Computed values

When In$_6$Te$_5$S (space group Cm) is calculated with SevenNet-l3i5+D3(BJ) (machine-learned potential), the unit cell volume is 720.3 Å³, the number of formula units Z is 2 and the volume per atom is 30.01 Å³.
We ran r²SCAN+rVV10 on intermetallic K$_3$Pt$_4$Tl$_4$ (space group I-43m) and found that its cell volume (22 atoms) is 581.5 Å³.
When lead germanide (PbGe) (space group I-4m2) is calculated with MACE-MPA-0 (machine-learned potential), the conventional cell volume (Z = 2) is 104.9 Å³.
When Mn$_3$ISn$_2$N (space group R3m) is calculated with DFT (PBEsol), the volume of the unit cell (hexagonal axes) is 337.3 Å³ and the number of formula units Z is 3.
We ran MACE-MPA-0 (machine-learned potential) on vacancy-ordered double perovskite K$_2$TiCl$_6$ (space group Fm-3m) and found that its cell volume V (36 atoms) is 1041 Å³.
We ran r2SCAN meta-GGA on intermetallic Zr$_2$Be$_2$Tl (space group Cmmm) and found that its unit cell volume (10 atoms) is 170.3 Å³.
We ran DFT (PBEsol) on vanadium palladium nitride (V$_2$PdN) (space group R-3m) and found that its unit-cell volume (hexagonal axes) is 136.5 Å³ and its number of atoms in the cell is 12.
When cadmium mercury telluride (CdHg$_2$Te$_3$) (space group Cmc2$_1$) is calculated with HSE06 hybrid DFT, the unit cell volume is 849.7 Å³ and the number of formula units Z is 4.